Formula	Space group	Theory	Result
C18H36I20N4	P-1	r²SCAN+rVV10	electron effective mass m_e* along the a direction 0.15 mₑ
C5H10Ag2N4S2	P2/c, #13	r²SCAN+rVV10	Ag 4d electron count per atom (filled states) 9.8; DOS-weighted average of E − E_VBM over occupied Ag 4d states -2.46 eV; C 2p electron count per atom (filled states) 2.6; DOS-weighted average of E − E_VBM over occupied C 2p states -5.20 eV; N 2p electron count per atom (filled states) 3.9; DOS-weighted average of E − E_VBM over occupied N 2p states -4.96 eV